{"formula": "CoNTi3", "sg": "Cmcm, No. 63", "xc": "DFT-r2SCAN", "unit-cell volume [Å³]": 252.0, "number of atoms in the cell": 20, "volume per atom [Å³]": 12.60}
{"formula": "AcNaTe2", "sg": "R-3m, No. 166", "xc": "r2SCAN+rVV10", "unit-cell volume (hexagonal axes, 12 atoms) [Å³]": 436.0}
{"formula": "BaIn2Ir4Sn4", "sg": "I-42m, No. 121", "xc": "DFT-PBEsol", "unit-cell volume (Z = 2) [Å³]": 480.7}
{"formula": "AuSiAs", "sg": "R3m", "xc": "r2SCAN+D4", "unit-cell volume (hexagonal axes) [Å³]": 201.0, "number of formula units Z": 3}
{"formula": "C5TiV4", "sg": "R-3m, No. 166", "xc": "r2SCAN+D3(BJ)", "unit-cell volume (hexagonal axes) [Å³]": 270.3, "number of atoms in the cell": 30, "volume per atom [Å³]": 9.011}
{"formula": "AgAlCd2Te4", "sg": "Pmm2, No. 25", "xc": "DFT-r2SCAN", "unit-cell volume (8 atoms) [Å³]": 265.8}
{"formula": "BaKS4Ta", "sg": "P21/m, No. 11", "xc": "r2SCAN+rVV10", "unit-cell volume [Å³]": 412.9, "number of formula units Z": 2}
{"formula": "sulfur", "sg": "Cmmm, No. 65", "xc": "PBE+D3(BJ)", "unit-cell volume [Å³]": 32.87, "number of atoms in the cell": 2}
{"formula": "GaMg4Sn", "sg": "P4/mmm, No. 123", "xc": "DFT-HSE06", "unit-cell volume [Å³]": 146.1, "number of formula units Z": 1}
{"formula": "NaPbV2F9", "sg": "C2/c", "xc": "PBE+U", "unit-cell volume (Z = 4) [Å³]": 730.6}
{"formula": "BaBeTiO4", "sg": "P3", "xc": "DFT-r2SCAN", "unit-cell volume (Z = 1) [Å³]": 97.37, "volume per atom [Å³]": 13.91}
{"formula": "GaScIn2N4", "sg": "Cmmm", "xc": "DFT-r2SCAN", "unit-cell volume (16 atoms) [Å³]": 185.1, "volume per atom [Å³]": 11.57}
{"formula": "AlB5P6", "sg": "Cm, No. 8", "xc": "GFN1-xTB (tight binding)", "unit-cell volume [Å³]": 322.9, "number of atoms in the cell": 24}
{"formula": "BSiTa4", "sg": "P4/mcc, No. 124", "xc": "DFT-r2SCAN", "unit-cell volume (Z = 2) [Å³]": 177.2, "volume per atom [Å³]": 14.77}
{"formula": "Hf4Ni", "sg": "Ibam, No. 72", "xc": "DFT-PBEsol", "unit-cell volume [Å³]": 386.6, "number of formula units Z": 4}
{"formula": "Mg2O3Zn", "sg": "P-3m1, No. 164", "xc": "DFT-PBEsol", "unit-cell volume (6 atoms) [Å³]": 56.84}
{"formula": "GeO4Si", "sg": "Imm2, No. 44", "xc": "DFT-PBEsol", "unit-cell volume [Å³]": 418.1, "number of atoms in the cell": 48, "volume per atom [Å³]": 8.711}
{"formula": "SiO2", "sg": "P6322", "xc": "DFT-r2SCAN", "unit-cell volume (12 atoms) [Å³]": 189.2}
{"formula": "AgAu2Ca3Pt3Sr3", "sg": "C2, No. 5", "xc": "r2SCAN+D3(BJ)", "unit-cell volume (Z = 2) [Å³]": 610.8}
{"formula": "CuNiSb2Sr2", "sg": "P-6m2, No. 187", "xc": "HISS", "unit-cell volume (6 atoms) [Å³]": 154.3}
{"formula": "Hf3TaSiGe", "sg": "Aem2", "xc": "PET-MAD-S 1.6 (machine-learned potential)", "unit-cell volume (24 atoms) [Å³]": 434.2}
{"formula": "GaHfRh", "sg": "P-62m, No. 189", "xc": "DFT-r2SCAN", "unit-cell volume [Å³]": 148.6, "number of formula units Z": 3}
{"formula": "AlCuNiSc", "sg": "F-43m, No. 216", "xc": "DFT-r2SCAN", "unit-cell volume [Å³]": 225.4, "number of atoms in the cell": 16}
{"formula": "Br3ClK2Pd", "sg": "Amm2, No. 38", "xc": "vdW-DF3-opt1", "unit-cell volume [Å³]": 429.9, "number of atoms in the cell": 14}